Simulation summary

PuMgRh2 (Fm-3m)
functional: r2SCAN meta-GGA
volumetric mass density: 11.09 g/cm3
formation energy ΔE$_{cp}$ relative to the most competing phases: 32 meV atom⁻¹
atomization energy per atom: 4.54 eV/atom
DOS at the Fermi level: 0.68 per eV per atom

InPdSc (P$\bar{6}$2m, hexagonal)
functional: r2SCAN meta-GGA
volumetric mass density: 7.63 g/cm3
formation energy ΔE$_{cp}$ relative to the most competing phases: -23 meV atom⁻¹
atomization energy per atom: 4.32 eV/atom
DOS at the Fermi level: 0.68 per eV per atom

6H hexagonal perovskite Ta$_2$SrBa$_3$O$_9$
functional: r2SCAN meta-GGA
volumetric mass density: 6.74 g/cm3
formation energy ΔE$_{cp}$ relative to the most competing phases: -31 meV atom⁻¹
atomization energy per atom: 6.57 eV/atom

Ba$_3$B$_4$O$_8$Cl$_2$ (P2/c, monoclinic)
functional: r2SCAN+rVV10
volumetric mass density: 3.65 g/cm3
formation energy ΔE$_{cp}$ relative to the most competing phases: 79 meV atom⁻¹
atomization energy per atom: 6.26 eV/atom

PtGe$_2$ (platinum digermanide) (Pnnm, orthorhombic)
functional: r2SCAN+rVV10
volumetric mass density: 10.76 g/cm3
formation energy ΔE$_{cp}$ relative to the most competing phases: 10 meV atom⁻¹
atomization energy per atom: 5.08 eV/atom
DOS at the Fermi level: 0.33 per eV per atom

ScTbS$_3$ (Cmcm, orthorhombic)
functional: r2SCAN meta-GGA
volumetric mass density: 4.80 g/cm3
formation energy ΔE$_{cp}$ relative to the most competing phases: -5 meV atom⁻¹

YSF (yttrium sulfide fluoride) (P6$_3$/mmc, hexagonal)
functional: r2SCAN meta-GGA
volumetric mass density: 3.92 g/cm3
formation energy ΔE$_{cp}$ relative to the most competing phases: 40 meV atom⁻¹
atomization energy per atom: 5.96 eV/atom
measured: density 3.93 g/cm³ (hexagonal β, 293 K, directly measured, not X-ray, direct density measurement)

Co$_2$YSi$_2$ (I4/mmm, tetragonal)
functional: r2SCAN meta-GGA
volumetric mass density: 6.05 g/cm3
formation energy ΔE$_{cp}$ relative to the most competing phases: -95 meV atom⁻¹
atomization energy per atom: 5.34 eV/atom
DOS at the Fermi level: 0.42 per eV per atom

Sn$_2$Pd$_4$HfTm (R$\bar{3}$m, rhombohedral)
functional: DFT (PBE)
volumetric mass density: 11.23 g/cm3
formation energy ΔE$_{cp}$ relative to the most competing phases: 9 meV atom⁻¹
DOS at the Fermi level: 0.43 per eV per atom

SnPtLu (P$\bar{6}$2m, hexagonal)
functional: DFT (PBEsol)
volumetric mass density: 13.28 g/cm3
DOS at the Fermi level: 0.33 per eV per atom

Ti2Mo2SnC3 (P3m1)
functional: r2SCAN meta-GGA
volumetric mass density: 7.47 g/cm3
formation energy ΔE$_{cp}$ relative to the most competing phases: 48 meV atom⁻¹
DOS at the Fermi level: 0.48 per eV per atom

Hf$_2$Mg$_2$Li$_3$B$_2$ (P$\bar{6}$m2, hexagonal)
functional: r2SCAN meta-GGA
volumetric mass density: 4.58 g/cm3
formation energy ΔE$_{cp}$ relative to the most competing phases: 40 meV atom⁻¹
atomization energy per atom: 4.03 eV/atom
DOS at the Fermi level: 0.36 per eV per atom

Nb$_7$Sb (P4/mmm, tetragonal)
functional: DFT (PBE)
volumetric mass density: 8.63 g/cm3
atomization energy per atom: 6.50 eV/atom
DOS at the Fermi level: 0.96 per eV per atom

Mo$_3$V$_2$C$_5$ (P6$_3$/mmc, hexagonal)
functional: DFT (PBE)
volumetric mass density: 7.62 g/cm3
formation energy ΔE$_{cp}$ relative to the most competing phases: 34 meV atom⁻¹
atomization energy per atom: 7.15 eV/atom
DOS at the Fermi level: 0.40 per eV per atom

InCs$_2$SbI$_6$ (C2/m, monoclinic)
functional: r2SCAN meta-GGA
volumetric mass density: 4.37 g/cm3
formation energy ΔE$_{cp}$ relative to the most competing phases: 62 meV atom⁻¹
atomization energy per atom: 2.39 eV/atom

CaAu2 (Imma)
functional: r2SCAN+rVV10
volumetric mass density: 10.94 g/cm3
atomization energy per atom: 4.00 eV/atom
DOS at the Fermi level: 0.30 per eV per atom

NpOS (P4/nmm)
functional: r2SCAN meta-GGA
volumetric mass density: 9.65 g/cm3
formation energy ΔE$_{cp}$ relative to the most competing phases: -72 meV atom⁻¹
atomization energy per atom: 6.23 eV/atom
DOS at the Fermi level: 0.05 per eV per atom
measured: density 9.71 g/cm³ (tetragonal)

LiIO$_4$ (lithium periodate) (P2/c, monoclinic)
functional: r2SCAN meta-GGA
volumetric mass density: 4.92 g/cm3
formation energy ΔE$_{cp}$ relative to the most competing phases: 99 meV atom⁻¹
atomization energy per atom: 3.11 eV/atom

SnKSbI$_6$ (P312, trigonal)
functional: r2SCAN+rVV10
volumetric mass density: 4.33 g/cm3
formation energy ΔE$_{cp}$ relative to the most competing phases: 36 meV atom⁻¹
atomization energy per atom: 2.45 eV/atom

Rh$_2$Fe$_3$Mn$_4$ (P$\bar{3}$m1, trigonal)
functional: r2SCAN meta-GGA
volumetric mass density: 8.18 g/cm3
formation energy ΔE$_{cp}$ relative to the most competing phases: 110 meV atom⁻¹
atomization energy per atom: 4.35 eV/atom
DOS at the Fermi level: 0.53 per eV per atom

BiTlCs$_2$Cl$_6$ (Fm$\bar{3}$m, cubic)
functional: r2SCAN meta-GGA
volumetric mass density: 3.96 g/cm3
formation energy ΔE$_{cp}$ relative to the most competing phases: 16 meV atom⁻¹
atomization energy per atom: 3.02 eV/atom

MgB$_2$O$_4$ (magnesium metaborate) (I$\bar{4}$, tetragonal)
functional: r2SCAN meta-GGA
volumetric mass density: 3.16 g/cm3
atomization energy per atom: 6.35 eV/atom

Tl2Mo6Te3S3 (P-62m), no spin
functional: r2SCAN meta-GGA
volumetric mass density: 7.13 g/cm3
atomization energy per atom: 4.35 eV/atom

Ni$_2$Sr (Fd$\bar{3}$m, cubic)
functional: DFT (PBE)
volumetric mass density: 6.62 g/cm3
formation energy ΔE$_{cp}$ relative to the most competing phases: 38 meV atom⁻¹
atomization energy per atom: 3.70 eV/atom
DOS at the Fermi level: 1.01 per eV per atom